Calculated properties

- hexagonal LiMn$_3$Fe$_3$P$_4$ in P$\bar{6}$m2: r²SCAN calculated density 5.86 g/cm^3, energy above the convex hull of competing phases 60 meV per atom, atomization energy per atom 4.05 eV atom⁻¹, DOS(E$_F$) 0.31 per eV per atom
- B2 TiRu in Pm$\bar{3}$m: r2SCAN+rVV10 calculated E$_g$ 0.00 eV; vs lab value: band gap 0 eV (B2, a metal, no gap)
- tausonite (SrTiO$_3$): PBEsol average ε$_∞$ 6.357; vs lab value: electronic permittivity 6.1 (refractive index squared)
- orthorhombic TlFeVS$_4$ in I222: PBEsol E$_f$ -0.56 eV atom⁻¹
- Mg(OH)2 in Pmn21: vdW-DF-cx calculated density 2.23 g/cm^3, energy above the convex hull of competing phases 67 meV per atom; vs lab value: Mg(OH)2 (brucite, P-3m1): density 2.34 g/cm³
- UOS in P4/nmm: r²SCAN energy released upon reaction with solid Fe 0.00 eV atom⁻¹, weight gain in the first step of iron uptake 0.0 %
- triclinic Ba$_3$Sr$_3$Ta$_2$O$_{11}$ in P1: HSE06 cell volume per atom 16.9 A^3/atom
- orthorhombic HfSn$_2$SiO$_8$ in Cmm2: PBEsol hole effective mass (harmonic mean over directions) 1.659 m0, Hill-averaged shear modulus G$_H$ 110.9 GPa, Hill-averaged Young's modulus 285.1 GPa, Poisson's ratio (Voigt–Reuss–Hill average) 0.285, longitudinal sound velocity v$_l$ (polycrystalline) 7.189 km/s
- RbAl2PS6 in I422: r²SCAN modulus of rigidity 8 GPa, modulus of elasticity 19 GPa
- In3GaSe4 in Pm, sheet, 1 layer: MACE-MPA-0+D3(BJ) (machine-learned potential) cleavage energy E$_{cl}$ 0.28 J/m2
- LaFe4Sb12 in Im-3: r²SCAN calculated density 7.84 g/cm^3, energy above the convex hull of competing phases 46 meV per atom, atomization energy per atom 3.26 eV atom⁻¹, DOS(E$_F$) 0.23 per eV per atom
- cubic Cs$_4$Ni$_3$PdCl$_{12}$ in Im$\bar{3}$m: r2SCAN+U+rVV10 largest atomic magnetic moment 1.63 μB, magnetization 0.00 T
- Pb4SnS2Se3 in R-3m, (11-20) surface, 6.5 Å film: PBE surface EA 3.93 eV
- orthorhombic Zn$_5$Al in Cmmm: PBEsol, Reuss's bound at 300 K Reuss-averaged bulk modulus at 300 K (PBEsol) 77 GPa
- C14 ScRu$_2$: r²SCAN calculated density 8.48 g/cm^3, atomization energy per atom 5.94 eV atom⁻¹, DOS(E$_F$) 1.01 per eV per atom
- orthorhombic Ta$_3$W$_4$Al in Imm2: PBE E$_f$ -0.04 eV atom⁻¹